Computed values

When Sc6MnNi (No. 225) is calculated with DFT (r2SCAN), the density is 3.79 g/cm³, the energy above competing phases is 207 meV/atom, the cohesive energy is 3.95 eV/atom and the states at Fermi level is 0.87 per eV per atom.
When Sr2Bi3 (Pnna) is calculated with HSE06 with spin–orbit coupling, the undoped Seebeck coefficient with scattering by density of states (300 K) is -5 μV/K, the undoped Seebeck coefficient with scattering by density of states (600 K) is -6 μV/K and the undoped Seebeck coefficient with scattering by density of states (900 K) is -11 μV/K.
We ran DFT (r2SCAN) on MgTaAu2 (No. 123) (on the lattice of MgTaIr2) and found that its resistivity at 300 K is 14.3 μΩ cm.
When 1T-VS2 is calculated with DFT (r2SCAN), the density of states within about 0.2 eV of the Fermi level is 0.726 states/eV per atom and the mean Fermi velocity is 3.125 10⁵ m/s.